LaPt₆B₂ [No. 191] by r²SCAN → absorption of a small sphere in water (400 to 700 nm) 16 μm²/μm³, absorption of a small sphere in water (700 to 1350 nm) 7.6 μm²/μm³
Ca12PdZn6 [Im-3] by r²SCAN → absorption of a small sphere in water (400 to 700 nm) 48 μm²/μm³, absorption of a small sphere in water (700 to 1350 nm) 4.9 μm²/μm³
Sr3Ga4Al2 [C2/m] by r²SCAN → absorption of a small sphere in water (400 to 700 nm) 13 μm²/μm³, absorption of a small sphere in water (700 to 1350 nm) 4.8 μm²/μm³
LaIrZn₂Al [No. 44] by r²SCAN → absorption of a small sphere in water (400 to 700 nm) 20 μm²/μm³, absorption of a small sphere in water (700 to 1350 nm) 3.6 μm²/μm³